First-principles data

crystal & space group & functional & remark & result \\
\hline
hafnium zirconium nitride (HfZrN2) & P6_3/mmc, hexagonal & DFT (r2SCAN) & - & unit cell volume 94.96 Å³; number of formula units Z 2 \\
indium chloride (InCl) & Fm-3m, cubic & WC & - & cell volume V 245.7 Å³; number of formula units Z 4 \\
CoNi5 & Cmmm & PET-OMat-S (machine-learned potential) & - & volume of the conventional unit cell 129.3 Å³; number of formula units Z 2 \\
rhombohedral LaGaO3 & R-3c & DFT (PBE) & - & unit cell volume (hexagonal axes) 365.7 Å³; number of formula units Z 6 \\
Zr-Co compound Zr5Co & P4/mmm, tetragonal & PET-OMat-S (machine-learned potential) & - & cell volume (Z = 1) 124.8 Å³; volume per atom 20.80 Å³ \\
CHf5N4 & R-3m, rhombohedral & DFT (PBEsol) & - & unit-cell volume (hexagonal axes, 30 atoms) 346.7 Å³; volume per atom 11.56 Å³ \\
B2CaLaNi6Pt2 & P6/mmm, hexagonal & DFT (r2SCAN) & - & unit-cell volume 161.5 Å³; number of formula units Z 1 \\
Ba-Bi compound BaBi3 & Pm-3m, cubic & r2SCAN+rVV10 & - & volume of the conventional unit cell (Z = 1) 133.3 Å³; volume per atom 33.32 Å³ \\
chalcopyrite AgInS2 & I-42d, tetragonal & DFT (PBEsol) & - & volume of the conventional unit cell 381.6 Å³; number of formula units Z 4; volume per atom 23.85 Å³ \\
Cl5NRbRe & P-1, triclinic & r2SCAN+rVV10 & - & unit cell volume (Z = 2) 392.8 Å³; volume per atom 24.55 Å³ \\
sodium cobalt oxide (NaCoO2) & I-42d, tetragonal & r2SCAN+U & - & unit cell volume 212.5 Å³; number of formula units Z 4 \\
strontium indium germanide (Sr4InGe) & C2/c, monoclinic & DFT (r2SCAN) & - & conventional cell volume (Z = 4) 935.0 Å³ \\
KF·2H2O & Pmc21 & DFT (PBE) & - & unit-cell volume 193.6 Å³; number of atoms in the cell 16 \\
calcium iridium oxide (CaIr2O6) & P-31m, trigonal & hybrid DFT (HSE06) & doubtful & conventional cell volume 115.8 Å³; number of atoms in the cell 9 \\
gold indium antimonide (Au6In3Sb2) & P2_1/c, monoclinic & DFT (PBEsol) & - & unit cell volume 469.8 Å³; number of formula units Z 2 \\
scandium niobium oxide (ScNbO4) & C2/c, monoclinic & DFT (r2SCAN) & - & conventional cell volume 263.2 Å³; number of formula units Z 4 \\
Fe4SbB3O10 & Cm & PBE+U & - & unit cell volume 418.0 Å³; number of formula units Z 2; volume per atom 11.61 Å³ \\
Pd-Au-Cu-Sn compound PdAu2Cu3Sn6 & R3, rhombohedral & DFT (r2SCAN) & - & conventional cell volume (hexagonal axes, Z = 3) 732.6 Å³ \\
Ba-In compound Ba2In & Pnma, orthorhombic & DFT (PBEsol) & - & volume of the conventional unit cell (Z = 4) 495.4 Å³ \\
C & I4/mmm, tetragonal & rVV10 & - & volume of the unit cell 29.73 Å³; number of atoms in the cell 4 \\
Sr-Ca-Cd compound SrCaCd2 & Fm-3m, cubic & DFT (PBEsol) & - & volume of the conventional unit cell 466.9 Å³; number of formula units Z 4 \\
copper indium gallium telluride (Cu2InGaTe4) & I-42m, tetragonal & DFT (r2SCAN) & - & conventional cell volume 460.6 Å³; number of formula units Z 2 \\
KCd4Bi3 & P4/mmm & DFT (r2SCAN) & - & cell volume (8 atoms) 260.3 Å³ \\
potassium indium gallium bromide (KIn2GaBr4) & P2/m, monoclinic & r2SCAN+rVV10 & - & conventional cell volume 270.6 Å³; number of formula units Z 1 \\
zinc copper selenide (Zn3CuSe4) & P-43m, cubic & SevenNet-0 (machine-learned potential) & - & cell volume 184.5 Å³; number of formula units Z 1 \\
chalcopyrite CdGeP2 & - & DFT-LDA & - & volume of the conventional unit cell (Z = 4) 344.3 Å³; volume per atom 21.52 Å³ \\
NbS7SeW3 & P3m1, trigonal & GFN1-xTB (tight binding) & doubtful: it relaxed to a cell whose proportions differ from the given one's by over 8% & cell volume (12 atoms) 204.5 Å³; volume per atom 17.04 Å³ \\
CuIBr3 & P-1 & r2SCAN+rVV10 & - & unit cell volume 322.1 Å³; number of atoms in the cell 10 \\
Ca-Pt-Zn compound CaPtZn & Pnma, orthorhombic & r2SCAN+rVV10 & - & unit cell volume (Z = 4) 232.3 Å³ \\
orthorhombic BCr & - & PET-OMat-S (machine-learned potential) & - & unit cell volume (Z = 4) 66.66 Å³ \\
C5Hf2Si3 & R3m, rhombohedral & DFT-LDA & - & conventional cell volume (hexagonal axes) 363.7 Å³; number of atoms in the cell 30 \\
AlInPSb & Pmm2, orthorhombic & DFT (PBE) & - & unit cell volume (4 atoms) 111.2 Å³ \\